Computed values

| Formula | Space group | System | Method | Remark | Result |
|---|---|---|---|---|---|
| GaTe on HfS3 | - | - | HSE06 with r2SCAN's spin-orbit shift | - | calculated Eg(HfS3) 1.937 eV; calculated Eg(GaTe) 2.105 eV |
| cubic Ag3Cu | Pm-3m | - | DFT-HSE06 | - | E_f 0.06 eV/atom |
| samarium oxysulfide (01-11) covered by Pt3Si(10-1) | - | - | r2SCAN+rVV10 | - | minimum atom–atom distance between film and substrate 1.66 angstrom; interface dipole 1.32 eV |
| wurtzite BP | - | Cu at an interstitial site (Cu_i) | DFT-HSE06 | - | donor level (+/0) above Ev 1.65 eV; donor level (+/0) below Ec 0.06 eV |
| triclinic HfTi3O8 | P-1 | Hf on the Ti site (HfTi), 2i site at (0.22, 0.28, 0.72) | r2SCAN with HSE06 band edges | Its formation energy is below zero at every Fermi level, so either the crystal takes up this defect in bulk, or a competing phase that would limit it isn't listed | N_unpaired (q = +2) 0.00; N_unpaired (q = +1) 1; N_unpaired (q = 0) 0.00 |
| tetragonal ScCoIrB2 | I-4m2 | - | DFT-r2SCAN | - | Fermi-level DOS including spin-orbit effects 0.39 per eV per atom; cohesive energy per atom with spin-orbit coupling (SOC) 6.14 eV/atom |
| monoclinic Ta2MoTe6 | C2/m | - | r2SCAN+rVV10 | - | exfoliation energy normalised by in-plane area 22.5 meV Å⁻²; layer exfoliation energy (ΔE_exf) 86 meV/atom; exfoliation energy for a more favorable stacking order 23.1 meV Å⁻²; Fermi-level DOS of the isolated layer 0.29 per eV per atom; single-layer band overlap 0.23 eV |
| orthorhombic BaMgZnAl2 | Imm2 | - | DFT-r2SCAN | - | atomic volume 24.5 Å^3/atom |
| cubic Ni6SnSb | Fm-3m | 1/1 SL | DFT-r2SCAN | - | electronic DOS in a window of about ±0.4 eV centered on the Fermi energy 0.622 states/eV per atom |
| orthorhombic Mg30MnFeO32 | Pmmm | - | r2SCAN+U | - | μ_0M_s 0.019 T |
| hexagonal AgCuAl2O4 | P-6m2 | at T = 300 K | DFT-r2SCAN | - | median heat-carrier MFP 44 nm; median phonon group velocity (heat-carrying modes) 4.7 km/s; τ_median of heat-conducting phonons 8.0 ps |
| cubic TaNbVMo | F-43m | - | DFT-r2SCAN | - | calculated band gap with SOC 0.00 eV |
| orthorhombic ZrSi2C3 | Imm2 | - | LAK | doubtful: it includes the strain energy of another functional's geometry | E_f -0.13 eV/atom |
| monoclinic Cu2ZnSiSe3S | Cm | p-type carriers | r2SCAN + SOC | The undoped crystal's own electrons and holes change the coefficient by 10 μV/K or more up to 10¹⁸ per cm³ at 900 K, and the second set's often at heavier doping and lower temperature too. Those values hang on the gap, and on giving electrons and holes the same relaxation time. r2SCAN usually makes a gap too narrow. HSE06 gives these bands a gap of 1.75 eV | maximum PF/τ at 300 K 17 ×10¹⁰ W/(m K² s); maximum PF/τ at 600 K 47 ×10¹⁰ W/(m K² s); maximum PF/τ at 900 K 71 ×10¹⁰ W/(m K² s) |
| orthorhombic MnNiGe | Pnma | - | DFT-r2SCAN | - | magnitude of the Ni quadrupole coupling constant 3.01 MHz; max. NQR freq. (Ni) 1.69 MHz; EFG Vzz (Ge) 2.16 ×10²¹ V/m²; asymmetry parameter η of the Ge EFG tensor 0.25; magnitude of the Ge quadrupole coupling constant 10.2 MHz; max. NQR freq. (Ge) 1.69 MHz |
| PtN2 | Pa-3 | +1.5% uniaxial strain along [001] | DFT-HSE06 | - | atomic volume 9.2 Å^3/atom |